Mg(NO3)2 (Pa-3); r2SCAN shifted to the HSE06 gap; long-wavelength index of refraction 1.60; ε∞ 2.57; refractive index at 589 nm 1.63; reciprocal dispersive power 39; absorption threshold for vertical transitions at α = 1 μm⁻¹ 5.95 eV; theoretical onset–gap separation (E_onset − E_gap) 0.00 eV
Mn3Fe4V6O24 (P-1); r2SCAN+U shifted to the HSE06 gap; long-wavelength index of refraction 2.20; ε∞ 4.83; refractive index at 589 nm 2.35; Δn (long-wavelength limit) 0.082; birefringence at 589 nm 0.107; absorption threshold for vertical transitions at α = 1 μm⁻¹ 2.41 eV
LiTl3Zr2S6 (C2/m); r2SCAN shifted to the HSE06 gap; long-wavelength index of refraction 2.88; ε∞ 8.31; refractive index at 589 nm 3.32; Δn (long-wavelength limit) 0.195; birefringence at 589 nm 0.385; absorption threshold for vertical transitions at α = 1 μm⁻¹ 2.26 eV
BeAs2 (C2/c); r2SCAN shifted to the HSE06 gap; long-wavelength index of refraction 3.30; ε∞ 10.9; refractive index at 589 nm 3.86; Δn (long-wavelength limit) 0.025; birefringence at 589 nm 0.130; absorption threshold for vertical transitions at α = 1 μm⁻¹ 1.24 eV